Calculated properties

Al3Pb [Pm-3m] by r2SCAN+rVV10 (remark: doubtful: the cell and its end members may not have kept one structure) → mixing energy relative to Pb and Al in the Fm-3m structure 374.8 meV/atom